Calculated properties

With r²SCAN, we obtain for Ni13Al2 in P-1 a Ni 3d PDOS per atom integrated over occupied states of 8.8, an occupied Ni 3d band center relative to the Fermi level of -2.20 eV, an Al 3p PDOS per atom integrated over occupied states of 2.6 and an occupied Al 3p band center relative to the Fermi level of -4.45 eV.
With r²SCAN, we obtain for Rh$_3$V$_2$Mg in P4/mmm, No. 123 a V 3d PDOS per atom integrated over occupied states of 3.7, an occupied V 3d band center relative to the Fermi level of -2.38 eV, a Rh 4d PDOS per atom integrated over occupied states of 8.4 and an occupied Rh 4d band center relative to the Fermi level of -3.10 eV.